1. Y-Pb compound Y$_{5}$Pb$_{3}$ (P6$_{3}$/mcm, hexagonal): HSEsol conventional cell volume (Z = 2) 455.2 Å³
2. Ni-Sn compound NiSn$_{4}$ (P3$_{1}$21, trigonal): HSE06 cell volume 340.3 Å³, number of formula units Z 3
3. barium hexaboride (BaB$_{6}$) (Pm-3m, cubic): optB88-vdW unit cell volume 78.45 Å³, number of formula units Z 1
4. ordered InSe$_{0.5}$S$_{0.5}$ (R3m, rhombohedral): optB86b-vdW volume of the conventional unit cell (hexagonal axes) 337.3 Å³, number of atoms in the cell 12, volume per atom 28.11 Å³
5. Li-Zn-Ga-Al compound LiZn$_{2}$GaAl (F222, orthorhombic): LDA unit cell volume (20 atoms) 330.8 Å³, volume per atom 16.54 Å³
6. PbSn$_{3}$O$_{4}$ (lead tin oxide) (Pmm2, orthorhombic): PBE+D3(BJ) unit-cell volume (8 atoms) 145.1 Å³, volume per atom 18.14 Å³
7. Ga$_{2}$SeTe$_{3}$Zn (P1, triclinic): r2SCAN unit cell volume (7 atoms) 202.7 Å³
8. Ta-V-Mn compound Ta$_{2}$V$_{3}$Mn (R-3m, rhombohedral): r2SCAN unit cell volume (hexagonal axes, 18 atoms) 259.6 Å³, volume per atom 14.42 Å³
9. Hf-Ru-Ga compound HfRuGa$_{5}$ (P4/mmm, tetragonal): PBEsol volume of the unit cell (Z = 1) 115.4 Å³, volume per atom 16.49 Å³
10. Y5NbMo2O16 (P2/c): PBEsol unit cell volume 592.3 Å³, number of atoms in the cell 48, volume per atom 12.34 Å³
11. Mn-Ni compound Mn$_{3}$Ni (P6$_{3}$/mmc, hexagonal): r2SCAN cell volume V 103.8 Å³, number of formula units Z 2
12. brownmillerite-type Ca$_{2}$GaMnO$_{5}$ (Ima2, orthorhombic): r2SCAN unit cell volume (Z = 4) 439.2 Å³, volume per atom 12.20 Å³
13. Zr-Mo-Ag compound Zr$_{2}$MoAg (P4/mmm, tetragonal): HSE06 volume of the conventional unit cell 78.23 Å³, number of formula units Z 1
14. breithauptite (nickel antimonide) (P6$_{3}$/mmc, hexagonal): LAK cell volume 72.56 Å³, number of formula units Z 2
15. Ge$_{3}$Pt$_{4}$Si (Pm, monoclinic): revTPSS unit-cell volume 124.3 Å³, number of formula units Z 1
16. hcp lanthanum (P6$_{3}$/mmc, hexagonal): HSE12s unit cell volume 80.18 Å³, number of atoms in the cell 2
17. CsMgP (cesium magnesium phosphide) (P4/nmm, tetragonal): HSEsol unit cell volume (Z = 2) 168.6 Å³
18. Cd$_{3}$Mg$_{3}$SeTe$_{5}$ (Cm, monoclinic): PBEsol cell volume 783.3 Å³, number of atoms in the cell 24
19. SbSe$_{4}$V (P-6m2, hexagonal): PBE+D3(BJ) unit cell volume 133.6 Å³, number of atoms in the cell 6, volume per atom 22.27 Å³
20. Sr2ZnBi2 (Ibam): PBE cell volume (20 atoms) 686.9 Å³
21. U-Co compound UCo$_{2}$ (Fd-3m, cubic): r2SCAN unit cell volume 326.1 Å³, number of atoms in the cell 24
22. AsIn$_{3}$PSb (Cm, monoclinic): r2SCAN cell volume (Z = 2) 355.0 Å³
23. TaW$_{2}$B$_{6}$ (tantalum tungsten boride) (R-3m, rhombohedral): mBEEF cell volume V (hexagonal axes) 236.3 Å³, number of atoms in the cell 27
24. Ag$_{2}$BiLaO$_{2}$Se$_{2}$ (P4mm, tetragonal): r2SCAN unit cell volume (Z = 1) 156.9 Å³
25. WMo₂ReS₈ (Cm): r2SCAN+D3(BJ) unit cell volume 429.3 Å³, number of formula units Z 2, volume per atom 17.89 Å³
26. TaNb$_{3}$BiN$_{3}$ (tantalum niobium bismuth nitride) (Cm, monoclinic): LDA unit cell volume 232.5 Å³, number of formula units Z 2, volume per atom 14.53 Å³
27. Y$_{2}$Ag$_{5}$Si$_{2}$ (yttrium silver silicide) (P4/mmm, tetragonal): rev-vdW-DF2 conventional cell volume (9 atoms) 173.2 Å³
28. FeTaO4 (F222): PET-OMat-S (machine-learned potential) unit cell volume (Z = 4) 307.3 Å³
29. YLuV$_{2}$O$_{8}$ (yttrium lutetium vanadium oxide) (I-4, tetragonal): SevenNet-l3i5 (machine-learned potential) conventional cell volume 286.1 Å³, number of atoms in the cell 24
30. zinc-blende ZnSe (F-43m): r2SCAN+rVV10 cell volume V 179.5 Å³, number of atoms in the cell 8, volume per atom 22.44 Å³
31. InAu$_{2}$Sb (indium gold antimonide) (P4/mmm, tetragonal): r2SCAN conventional cell volume 92.05 Å³, number of formula units Z 1
32. Na$_{2}$BiNpSe$_{4}$ (sodium bismuth neptunium selenide) (P2/m, monoclinic): r2SCAN+rVV10 unit cell volume (8 atoms) 212.5 Å³, volume per atom 26.56 Å³